1. CaF2 (Fm-3m): SevenNet-l3i5 (machine-learned potential) lowest optical phonon at the zone centre (negative if imaginary) 216.3 cm⁻¹